Computed values

Calculations on TlMnOSe in P4/nmm, #129 with hybrid DFT (HSE06) (remark: another spin order may be lower) yield a net moment m per formula unit of 3.94 Bohr magnetons.
Calculations on Fe2Al9 in P21/c with DFT (r2SCAN) (remark: the magnetic order is undecided) yield a net moment m per formula unit of 0.9 Bohr magnetons.
With r²SCAN+rVV10, we obtain for Li₂SrS₂ in P-3m1, #164 a net moment m per formula unit of 0.00 Bohr magnetons.
Calculations on MgAu₂I₄ in P2/m, #10 with DFT (r2SCAN) yield a net moment m per formula unit of 0.00 Bohr magnetons.
With DFT (r2SCAN), we obtain for OsBe₃ in I4/mmm, #139 a net moment m per formula unit of 0.00 Bohr magnetons.
Calculations on TiNbCo5Ni in Pmm2 with DFT (LDA) yield a net moment m per formula unit of 0.00 Bohr magnetons.
With r²SCAN+rVV10, we obtain for Cs3CuWS5 in P21/m a net moment m per formula unit of 0.00 Bohr magnetons.
With DFT (r2SCAN), we obtain for Y₂MnCrO₆ in P-6m2, #187 (remark: another spin order may be lower) a net moment m per formula unit of 7.0 Bohr magnetons.
With DFT (r2SCAN), we obtain for Co₃Ni₆Pt in P2₁/m, #11 a net moment m per formula unit of 10.84 Bohr magnetons.
Calculations on Cs₂Li₅Pt₁₀ in Amm2, #38 with DFT-PBE yield a net moment m per formula unit of 0.00 Bohr magnetons.
With r²SCAN+D3, we obtain for CdCl2-type NiCl2 in R-3m (remark: in its own antiferromagnetic order) a net moment m per formula unit of 0.00 Bohr magnetons.
With r²SCAN+rVV10, we obtain for Hg₃Cd₂Te₅ in P6₃mc, #186 a net moment m per formula unit of 0.00 Bohr magnetons.